First-principles data

| compound | space group | theory | volume of the unit cell [Å³] | number of formula units Z |
|---|---|---|---|---|
| NiFe7N2 | P4/mmm | SevenNet-l3i5 (machine-learned potential) | 102.4 | 1 |